Simulation summary

Calculations on amorphous Si28Ge20Sb18Se34 with r2SCAN with HSE06's shift (remark: a learned potential made the glass) yield a refractive index at 1550 nm of 3.954.
With r2SCAN with HSE06's shift, we obtain for Ge38Te28Se34 glass (at.%) (remark: a learned potential made the glass) a refractive index at 1550 nm of 3.570.
With r2SCAN with HSE06's shift, we obtain for Ge28Sb19Te26Se27 glass (at.%) (remark: a learned potential made the glass) a refractive index at 1550 nm of 4.239.
Calculations on Si23Te77 glass (at.%) with r2SCAN with HSE06's shift (remark: a learned potential made the glass) yield a refractive index at 1550 nm of 3.307.